Simulation summary

DFT (r2SCAN) run on Ni₇V₃ (space group C2/m) finished: modulus of rigidity = 100 GPa, Young's modulus of elasticity = 262 GPa
hybrid DFT (HSE06) run on nickel(III) oxide (space group C2/m), temperature: 300 finished: Γ_4ph/Γ_total of heat-carrying modes (300 K, BTE, HSE06) = 3.3 %, cutoff MFP giving half of the total lattice thermal conductivity at 300 K by the BTE with the HSE06 hybrid functional = 50.2 nm
DFT (r2SCAN) run on chalcopyrite beryllium silicon nitride, (110) face finished: surface energy γ = 2.7 J m-2
DFT (r2SCAN) run on SnTiSe (space group P4/nmm) finished: ρλ figure of merit along the worst transport axis = 386 ×10⁻¹⁶ Ω m², spin polarization of the current = -45 %
DFT (r2SCAN) run on Ir₃ZrMg₂ (space group Cmmm) finished: absorptive part of the interband relative permittivity at 0.5 eV = 37, absorptive part of the interband relative permittivity at 0.75 eV = 17, absorptive part of the interband relative permittivity at 1 eV = 17, absorptive part of the interband relative permittivity at 1.25 eV = 23, absorptive part of the interband relative permittivity at 1.5 eV = 27, absorptive part of the interband relative permittivity at 2 eV = 18
r2SCAN shifted to the HSE06 gap run on RuGdSr₂O₆ (space group C2/m) finished: theoretical E_onset − E_g = 0.61 eV, E_onset (direct absorption, α = 10/μm) = 3.08 eV, α_dir(589 nm) = 0.00 per μm, ideal solar cell efficiency for a 0.5 μm thick absorber with direct absorption only = 5.5 %
DFT (r2SCAN) run on Ga₂RuHf (space group P2₁/m), 99Ru Mössbauer spectrum finished: δ_IS (Ru, rel. to Ru metal) = -0.33 mm/s, Ru Mössbauer quadrupole coupling constant e²qQ = 0.45 mm/s, ruthenium electric field gradient (V_zz) = 5.80 ×10²¹ V/m², ruthenium electric field gradient (EFG) asymmetry parameter = 0.21
DFT (r2SCAN) run on Ta₂EuRaO₇ (space group Immm) finished: DOS at the Fermi level = 0.27 per eV per atom
DFT (r2SCAN) run on Ga₂NiSm (space group Cmmm) finished: pressure derivative of the highest mode frequency = 4.4 cm-1/GPa, mode Grüneisen parameter of the highest-frequency phonon = 1.59, min. Grüneisen γ (modes ≥ 50 cm-1) = 1.2, B_0 = 100 GPa
r2SCAN shifted to the HSE06 gap run on WO3 (space group Pbcm) finished: theoretical E_onset − E_g = 1.05 eV, E_onset (direct absorption, α = 10/μm) = 3.90 eV, α_dir(589 nm) = 0.00 per μm, ideal solar cell efficiency for a 0.5 μm thick absorber with direct absorption only = 1.9 %
DFT-PBEsol run on HgK₂SiSe₄ (space group I4̄2m), ε_[001] = +2.4%, uniaxial finished: average volume per atom = 27 Å³ per atom
r2SCAN+SOC run on TaCu6Al5 (space group Cmmm), +2.4% biaxial strain in the (001) plane, other dimensions held finished: DOS within ~0.4 eV of E_F = 0.378 states/eV per atom, energy difference ΔE with respect to the unstrained lattice = 12.88 meV/atom, ⟨σ_∥⟩ (tension positive) = 6.090 GPa